Compound; Space group; Method; Result
cesium tetrachloroplatinate(II); No. 123; r²SCAN+rVV10; magnetic moment per formula unit 0.00 μB
Al1 Au1 Re1 Si1; No. 129; r2SCAN; net magnetic moment 0.00 μB per formula unit